DFT results

Compound; Symmetry; Theory; Remark; Result
Gd3FeCo; C2/m; PBE+U; another spin order may be lower; total spin moment 20.68 μB/formula unit
Rh3Pt2Ni; C2/m; PBEsol; another spin order may be lower; total spin moment per formula unit 1.15 μB